Se in place of Si at the interface of C49-TiSi2(021) on Si(110) (1.19×10¹⁴ per cm²) was studied in DFT-HSE06 (remark: another sort of site lies lower; an idealized interface; the same calculation in r2SCAN failed its lab check), where its n-type Schottky barrier height equals 0.28 eV and its barrier height for hole injection from the contact equals 0.87 eV.
Within r2SCAN+rVV10 with HSE06 band edges, monolayer TiS3 on IrO2(110) (remark: the sheet didn't stay whole; this method failed a lab check: a barrier's change between two contacts, against spectra) is found to have an n-type Schottky barrier of 0.132 eV and a p-type Schottky barrier of 0.983 eV.
Within DFT-r2SCAN, layered hexagonal MgMoN₂ (+2% uniaxial deformation along [0001]) is found to have a mean transverse strain ε_trans of -0.222 %.
Within DFT-r2SCAN, intermetallic ScCoCuGa (No. 216) is found to have a 3d-projected local density of states at the Fermi level per eV per scandium atom of 0.64, a 3d-projected local density of states at the Fermi level per eV per cobalt atom of 0.38, a 3d-projected local density of states at the Fermi level per eV per copper atom of 0.13, a 4s-projected local density of states at the Fermi level per eV per gallium atom of 0.017 and a 4p-projected local density of states at the Fermi level per eV per gallium atom of 0.33.